| formula | space group | system | theory | remark | result | lab value |
|---|---|---|---|---|---|---|
| Zn2SiS4 | I-4, tetragonal | - | B3LYP | - | theoretical least direct gap 4.03 eV; density 3.19 g/cm³; energy above competing phases 55 meV/atom | - |
| TiIn3Sc3S8 | R-3m, rhombohedral | - | hybrid DFT (HSE06) | - | theoretical least direct gap 0.32 eV; theoretical band gap with spin-orbit coupling 0.32 eV; theoretical least direct gap with spin-orbit coupling 0.32 eV | - |
| AuRb6Br5 | C2/m, monoclinic | - | r2SCAN+rVV10 | - | theoretical least direct gap 4.20 eV; theoretical band gap with spin-orbit coupling 4.10 eV | - |
| Ga2O3 | R3m | - | hybrid DFT (HSE06) | - | theoretical least direct gap 3.78 eV; theoretical band gap with spin-orbit coupling 3.78 eV | Ga2O3 (β, C2/m): smallest direct gap 4.9 eV (ARPES), band gap 4.8 eV (298 K) |
| monoclinic lanthanum vanadate | - | - | r2SCAN+D3 | - | theoretical least direct gap 4.04 eV | - |
| CaHfS3 (calcium hafnium sulfide) | Pnma, orthorhombic | - | hybrid DFT (HSE06) | - | theoretical least direct gap 2.34 eV | - |
| Sn3MgSe4S2Cl2 | P-3m1, trigonal | - | hybrid DFT (HSE06) | - | theoretical least direct gap 1.77 eV | - |
| YbCoGaO4 | R3m | - | hybrid DFT (HSE06) | - | theoretical least direct gap 3.06 eV | - |
| RhLi2K3F9 | P-3m1, trigonal | - | hybrid DFT (HSE06) | - | theoretical least direct gap 2.22 eV | - |
| CdTlKTe2 | C2/m, monoclinic | - | r2SCAN+rVV10 | - | theoretical least direct gap 1.48 eV; theoretical band gap with spin-orbit coupling 0.97 eV | - |
| C8H14N4O6P2 | P-1, triclinic | - | hybrid DFT (HSE06) | - | theoretical least direct gap 4.05 eV; theoretical band gap with spin-orbit coupling 4.05 eV | - |
| K3ZrS3O12F | R3, rhombohedral | - | hybrid DFT (HSE06) | - | theoretical least direct gap 4.51 eV; theoretical band gap with spin-orbit coupling 4.48 eV; density 2.84 g/cm³; energy above competing phases 95 meV/atom | - |
| La2ZrN2S2 | I4/mmm | - | hybrid DFT (HSE06) | - | theoretical least direct gap 1.65 eV; theoretical band gap with spin-orbit coupling 1.59 eV | - |
| BiNaCsS2 | Pc, monoclinic | - | hybrid DFT (HSE06) | - | theoretical least direct gap 2.36 eV | - |
| CrY2SbO7 | Imma, orthorhombic | - | hybrid DFT (HSE06) | - | theoretical least direct gap 3.97 eV | - |
| FeAcO3 | Imma, orthorhombic | - | hybrid DFT (HSE06) | - | theoretical least direct gap 3.75 eV; theoretical band gap with spin-orbit coupling 3.68 eV | - |
| NbTiBa2S6 | R-3m, rhombohedral | - | hybrid DFT (HSE06) | - | theoretical least direct gap 0.82 eV; theoretical band gap with spin-orbit coupling 0.48 eV | - |
| alpha-krypton difluoride | I4/mmm, tetragonal | - | hybrid DFT (HSE06) | - | theoretical least direct gap 5.14 eV; theoretical band gap with spin-orbit coupling 4.79 eV; theoretical least direct gap with spin-orbit coupling 5.02 eV | - |
| CdTmCsTe3 | Cmcm, orthorhombic | on the r2SCAN+rVV10 structure | r2SCAN0 | 4f levels left out | theoretical least direct gap 3.17 eV | band gap 2.01 eV (orthorhombic) |
| HfBa2S4 | P21/m, monoclinic | - | hybrid DFT (HSE06) | - | theoretical least direct gap 3.44 eV; theoretical band gap with spin-orbit coupling 3.44 eV; theoretical least direct gap with spin-orbit coupling 3.44 eV | - |
| ScLa2Cs3Se6 | C2/m, monoclinic | - | hybrid DFT (HSE06) | - | theoretical least direct gap 2.96 eV; theoretical band gap with spin-orbit coupling 2.52 eV; theoretical least direct gap with spin-orbit coupling 2.92 eV | - |
| Mg2Ba2GeSi | P-6m2, hexagonal | - | hybrid DFT (HSE06) | - | theoretical least direct gap 0.35 eV; theoretical band gap with spin-orbit coupling 0.22 eV; theoretical least direct gap with spin-orbit coupling 0.30 eV | - |
| GaAu3BaS4 | Pnna, orthorhombic | - | DFT (r2SCAN) | - | theoretical least direct gap 2.01 eV | - |
| BiSb2S5 | C2 | - | r2SCAN+rVV10 | - | theoretical least direct gap 1.51 eV | - |
| In3CuP2Te2 | P-4m2, tetragonal | - | hybrid DFT (HSE06) | - | theoretical least direct gap 0.79 eV; density 5.38 g/cm³; energy above competing phases 14 meV/atom | - |
| AgAl5Se8 | P-42m | - | GW (G0W0@r2SCAN) | - | theoretical least direct gap 3.11 eV; quasiparticle weight at valence top 0.78; quasiparticle weight at conduction bottom 0.81; theoretical band gap with spin-orbit coupling 2.78 eV; theoretical least direct gap with spin-orbit coupling 3.07 eV | - |
| spinel LiTi2O4 | Fd-3m | - | B3LYP | - | theoretical least direct gap 0.86 eV | - |
| MnCoO3 | C2/m, monoclinic | - | hybrid DFT (HSE06) | - | theoretical least direct gap 2.06 eV | - |
| NbO2Br (niobium dioxide bromide) | Pnma, orthorhombic | - | hybrid DFT (HSE06) | - | theoretical least direct gap 2.83 eV; theoretical band gap with spin-orbit coupling 2.70 eV | - |
| CdHgTe2 | R3m, rhombohedral | - | hybrid DFT (HSE06) | - | theoretical least direct gap 0.59 eV; theoretical band gap with spin-orbit coupling 0.29 eV; theoretical least direct gap with spin-orbit coupling 0.29 eV | - |
| wolframite-type magnesium tungstate | P2/c, monoclinic | - | DFT (PBE) | - | theoretical least direct gap 3.40 eV | band gap 4.06 eV (wolframite, direct, optical absorption) |
| OsCs3H7 | Fmm2, orthorhombic | - | hybrid DFT (HSE06) | - | theoretical least direct gap 3.38 eV; theoretical band gap with spin-orbit coupling 3.23 eV; theoretical least direct gap with spin-orbit coupling 3.23 eV | - |